DFT results

[r²SCAN] BiTi8O7 (Cmmm, orthorhombic): closest Ti–O contact distance = 1.98 Å, closest Bi–Ti contact distance = 2.97 Å
[r²SCAN] Ba2GaNbO6 (R-3m, rhombohedral): closest Ga–O contact distance = 1.93 Å, closest Nb–O contact distance = 1.98 Å, closest Ba–O contact distance = 2.74 Å
[r²SCAN] SrPdF6 (R-3, rhombohedral): closest Pd–F contact distance = 1.91 Å, closest Sr–F contact distance = 2.45 Å
[r2SCAN+rVV10] C10H8ClNO (P-1, triclinic): closest H–O contact distance = 0.98 Å, closest C–H contact distance = 1.08 Å, closest C–N contact distance = 1.30 Å, distance between nearest carbon atoms = 1.37 Å, closest C–Cl contact distance = 1.75 Å
[r2SCAN+U] NaMn(CO3)2 (P-1, triclinic): closest C–O contact distance = 1.26 Å, closest Mn–O contact distance = 1.95 Å, closest Na–O contact distance = 2.35 Å
[r²SCAN] Cr4ZnGeN2 (P-6m2, hexagonal): closest Cr–N contact distance = 2.02 Å, closest Cr–Ge contact distance = 2.59 Å, closest Cr–Zn contact distance = 2.72 Å
[r2SCAN+U] SrCuRuO6 (C2, monoclinic): closest Ru–O contact distance = 1.75 Å, closest Cu–O contact distance = 1.80 Å, closest Sr–O contact distance = 2.47 Å
[r²SCAN] Sc2Mn12P7 (P-6, hexagonal): closest Mn–P contact distance = 2.29 Å, closest Sc–P contact distance = 2.76 Å
[r²SCAN] Zr2Ti4In3 (C2/m): distance between nearest indium atoms = 2.89 Å, distance between nearest titanium atoms = 2.91 Å, closest Zr–In contact distance = 2.95 Å
[r²SCAN] CaCu5In7 (Imm2, orthorhombic): closest Cu–In contact distance = 2.68 Å, distance between nearest copper atoms = 2.70 Å, closest Ca–In contact distance = 3.14 Å
[r2SCAN+rVV10] Na3VO2(HIO6)·5H2O (P-1, triclinic): closest H–O contact distance = 0.97 Å, closest V–O contact distance = 1.62 Å, closest I–O contact distance = 1.81 Å, closest Na–O contact distance = 2.28 Å
[r²SCAN] ordered Mg0.8Cd0.2S (P3m1, trigonal): closest Mg–S contact distance = 2.45 Å, closest Cd–S contact distance = 2.52 Å
[r2SCAN+rVV10] CaSn5Te6 (C2/m, monoclinic): closest Sn–Te contact distance = 3.16 Å, closest Ca–Te contact distance = 3.17 Å
[r2SCAN+rVV10] CsTl2YI6 (R3, rhombohedral): closest Y–I contact distance = 3.03 Å, closest Tl–I contact distance = 3.39 Å, closest Cs–I contact distance = 3.71 Å
[r2SCAN+rVV10] Tl2Pb(TeO3)2 (R-3m, rhombohedral): closest Te–O contact distance = 1.86 Å, closest Pb–O contact distance = 2.54 Å, closest Tl–O contact distance = 2.74 Å
[r2SCAN+rVV10] Fr6Zn2O5 (Cm, monoclinic): closest Zn–O contact distance = 1.88 Å, closest Fr–O contact distance = 2.89 Å
[r²SCAN] MnNi2Pt6 (C2/m): closest Mn–Pt contact distance = 2.61 Å, closest Ni–Pt contact distance = 2.65 Å
[r²SCAN] Mg2PdPt5 (Pbam): closest Mg–Pd contact distance = 2.76 Å, distance between nearest platinum atoms = 2.77 Å
[r²SCAN] V13Al3 (Amm2, orthorhombic): distance between nearest vanadium atoms = 2.54 Å, closest V–Al contact distance = 2.63 Å
[r²SCAN] Ti5VRh6 (Immm): closest Ti–Rh contact distance = 2.57 Å, closest Ti–V contact distance = 2.71 Å
[r²SCAN] YCuIn (P-62m, hexagonal): closest Cu–In contact distance = 2.72 Å, closest Y–Cu contact distance = 2.98 Å
[r²SCAN] CsHgAlF6 (Imma, orthorhombic): closest Al–F contact distance = 1.80 Å, closest Hg–F contact distance = 2.21 Å, closest Cs–F contact distance = 3.03 Å
[r²SCAN] Ba12Cu6Al (Im-3, cubic): distance between nearest copper atoms = 2.43 Å, closest Ba–Cu contact distance = 3.31 Å, closest Ba–Al contact distance = 4.05 Å
[r²SCAN] LaZrGa3 (Cmcm, orthorhombic): distance between nearest gallium atoms = 2.42 Å, closest Zr–Ga contact distance = 2.77 Å, closest La–Ga contact distance = 3.19 Å